Simulation summary

crystal; symmetry; theory; result
Ho3InS6; Pnnm; r2SCAN shifted to the HSE06 gap; "a-axis refractive index at 589 nm 2.83; n (E ∥ b, λ = 589 nm) 2.97; index of refraction along c at a wavelength of 589 nm 2.86"
Cs2Ho2PaS6; C2/m; r2SCAN+rVV10 shifted to the HSE06 gap; "RI (λ = 589 nm, ⊥ ab plane) 2.08; a-axis refractive index at 589 nm 2.45; n (E ∥ b, λ = 589 nm) 2.47"
YbB2O4Cl; P-1; r2SCAN shifted to the HSE06 gap; "principal refractive index at 589 nm (22° from a) 1.71; principal refractive index at 589 nm (axis inclined 34° to c) 1.85; n(589 nm) at 42° from the b axis 1.95"
RbCo(SO4)2; P-1; r2SCAN+U shifted to the HSE06 gap; "principal refractive index at 589 nm (axis inclined 54° to c) 1.77; n(589 nm) at 45° from the b axis 1.84; principal refractive index at 589 nm (36° from a) 2.08"
Tl4Sm3ErS8; R-3m; r2SCAN+rVV10 shifted to the HSE06 gap; "refractive index at 589 nm (E ⊥ c) 2.75; index of refraction along c at a wavelength of 589 nm 2.82"
Cd3AsI2Cl; Pm; r2SCAN+rVV10 shifted to the HSE06 gap; "a-axis refractive index at 589 nm 2.49; n (E ∥ b, λ = 589 nm) 2.59; RI (λ = 589 nm, ⊥ ab plane) 2.68"
NaAgMoCl6; P-31c; r2SCAN+U shifted to the HSE06 gap; "refractive index at 589 nm (E ⊥ c) 2.17; index of refraction along c at a wavelength of 589 nm 2.31"
KRhTe2; R-3m; r2SCAN shifted to the HSE06 gap + SOC; "refractive index at 589 nm (E ⊥ c) 4.45; index of refraction along c at a wavelength of 589 nm 2.98"
Li3Cr2TiS6; C2/m; r2SCAN shifted to the HSE06 gap; "principal refractive index at 589 nm (37° from a) 2.67; n(589 nm) at 32° from the b axis 3.35; principal refractive index at 589 nm (56° from a) 3.57"
CuBrCl; Cmc2_1; r2SCAN+rVV10 shifted to the HSE06 gap; "a-axis refractive index at 589 nm 3.38; n (E ∥ b, λ = 589 nm) 2.01; index of refraction along c at a wavelength of 589 nm 2.30"
Fr2NaNiF6; I4/mmm; r2SCAN+U shifted to the HSE06 gap; "refractive index at 589 nm (E ⊥ c) 1.65; index of refraction along c at a wavelength of 589 nm 1.58"
Han purple (BaCuSi2O6); I4/mmm; r2SCAN shifted to the HSE06 gap; "refractive index at 589 nm (E ⊥ c) 1.70; index of refraction along c at a wavelength of 589 nm 1.66"